Computed values

| Formula | Symmetry | Theory | Energy relative to the ordered F-43m structure [meV per atom] |
|---|---|---|---|
| Fe1 Ga1 Mn1 W1 | P-43m | N12 | 49.59 |